Computed values

According to SevenNet-l3i5 (machine-learned potential), Ta2O5 [Pbam, orthorhombic] has a volume of the conventional unit cell of 253.8 Å³ and a number of formula units Z of 2.
At the rev-vdW-DF2 level, W [Fm-3m] shows a conventional cell volume (4 atoms) of 64.50 Å³ and a volume per atom of 16.12 Å³.